[r2SCAN meta-GGA] orthorhombic Ce₃NaS₆ (space group Cmc2₁, No. 36): electron density of states mass = 22 m_e, effective density of conduction states at 300 K = 2.7e+21 per cm³, distance to the next conduction band of its spin = 0.16 eV, hole density of states mass = 25 m_e, effective density of valence states at 300 K = 3.1e+21 per cm³, distance to the next valence band of its spin = 0.70 eV
[r²SCAN+rVV10] monoclinic Cs₂S₆Sb₂U (space group C2/m, No. 12): electron density of states mass = 26 m_e, effective density of conduction states at 300 K = 3.2e+21 per cm³, distance to the next conduction band = 0.05 eV, hole mass = 1.7 m_e, hole density of states mass = 2.9 m_e, effective density of valence states at 300 K = 1.2e+20 per cm³
[r2SCAN meta-GGA] rhombohedral Ag₂F₆NaRh (space group R3̄, No. 148): electron density of states mass = 0.56 m_e, effective density of conduction states at 300 K = 1e+19 per cm³, distance to the next conduction band = 0.65 eV, hole mass = 11 m_e, hole density of states mass = 20 m_e, effective density of valence states at 300 K = 2.2e+21 per cm³
[r²SCAN+rVV10] monoclinic CsI₆NbRb (space group C2, No. 5): electron density of states mass = 1.2 m_e, effective density of conduction states at 300 K = 3.3e+19 per cm³, distance to the next conduction band of its spin = 0.02 eV, distance to the conduction bottom of the other spin = 0.50 eV, hole mass = 6.2 m_e, hole density of states mass = 4.8 m_e
[r²SCAN+rVV10] triclinic C₁₈H₁₂N₆ (space group P1̄, No. 2): electron density of states mass = 5.0 m_e, effective density of conduction states at 300 K = 2.8e+20 per cm³, distance to the next conduction band = 0.03 eV, hole mass = 16 m_e, hole density of states mass = 11 m_e, effective density of valence states at 300 K = 8.8e+20 per cm³
[r2SCAN meta-GGA] tetragonal AgF₄K₃ (space group I4/mmm, No. 139): electron density of states mass = 0.61 m_e, effective density of conduction states at 300 K = 1.2e+19 per cm³, distance to the next conduction band = 4.26 eV, hole mass = 4.3 m_e, hole density of states mass = 13 m_e, effective density of valence states at 300 K = 1.2e+21 per cm³
[r²SCAN+rVV10] trigonal Cl₆NaRbTe (space group P312, No. 149): electron density of states mass = 3.0 m_e, effective density of conduction states at 300 K = 1.3e+20 per cm³, distance to the next conduction band = 0.16 eV, hole mass = 17 m_e, hole density of states mass = 14 m_e, effective density of valence states at 300 K = 1.3e+21 per cm³
[r²SCAN+U] trigonal Ni₃O₉Sr₄ (space group P321, No. 150): electron density of states mass = 7.9 m_e, effective density of conduction states at 300 K = 5.6e+20 per cm³, distance to the next conduction band of its spin = 0.00 eV, distance to the conduction bottom of the other spin = 0.00 eV, hole mass = 13 m_e, hole density of states mass = 12 m_e
[r²SCAN+U] triclinic F₂LiMnO₈P₂V (space group P1, No. 1): electron density of states mass = 3.2 m_e, effective density of conduction states at 300 K = 1.4e+20 per cm³, distance to the next conduction band of its spin = 0.17 eV, hole density of states mass = 19 m_e, effective density of valence states at 300 K = 2.1e+21 per cm³, distance to the next valence band of its spin = 0.39 eV
[r2SCAN meta-GGA] LiZrPdTl (space group F-43m): electron density of states mass = 2.4 m_e, effective density of conduction states at 300 K = 9.2e+19 per cm³, distance to the next conduction band = 1.15 eV, hole mass = 0.64 m_e, hole density of states mass = 3.6 m_e, effective density of valence states at 300 K = 1.7e+20 per cm³
[r2SCAN meta-GGA] triclinic F₃Ge₃O₄P (space group P1, No. 1): electron density of states mass = 2.2 m_e, effective density of conduction states at 300 K = 8.4e+19 per cm³, distance to the next conduction band = 0.40 eV, hole mass = 2.4 m_e, hole density of states mass = 2.5 m_e, effective density of valence states at 300 K = 9.9e+19 per cm³
[r2SCAN meta-GGA] monoclinic LaO₈Rb₃V₂ (space group P2₁/m, No. 11): electron density of states mass = 12 m_e, effective density of conduction states at 300 K = 1.1e+21 per cm³, distance to the next conduction band = 0.00 eV, hole mass = 14 m_e, hole density of states mass = 16 m_e, effective density of valence states at 300 K = 1.5e+21 per cm³
[r²SCAN+rVV10] orthorhombic Bi₂Rb₃Sc (space group Ibam, No. 72): electron density of states mass = 0.32 m_e, effective density of conduction states at 300 K = 4.6e+18 per cm³, distance to the next conduction band = 0.43 eV, hole mass = 0.84 m_e, hole density of states mass = 1.6 m_e, effective density of valence states at 300 K = 5e+19 per cm³
[r2SCAN meta-GGA] zincblende gallium monophosphide: electron density of states mass = 1.3 m_e, effective density of conduction states at 300 K = 3.7e+19 per cm³, distance to the next conduction band = 0.18 eV, hole mass = 0.41 m_e, hole density of states mass = 1.4 m_e, effective density of valence states at 300 K = 4.1e+19 per cm³ [measured: hole mass 0.5 m_e (mean value)]
[r2SCAN meta-GGA] cubic AmO₆Ra₂Sc (space group Fm3̄m, No. 225): electron density of states mass = 15 m_e, effective density of conduction states at 300 K = 1.5e+21 per cm³, distance to the next conduction band of its spin = 0.01 eV, hole mass = 4.0 m_e, hole density of states mass = 6.1 m_e, effective density of valence states at 300 K = 3.8e+20 per cm³
[r2SCAN meta-GGA] tetragonal Cu₂DyGdO₂Se₂ (space group P4mm, No. 99): electron density of states mass = 0.28 m_e, effective density of conduction states at 300 K = 3.8e+18 per cm³, distance to the next conduction band of its spin = 0.45 eV, hole mass = 0.85 m_e, hole density of states mass = 2.4 m_e, effective density of valence states at 300 K = 9.2e+19 per cm³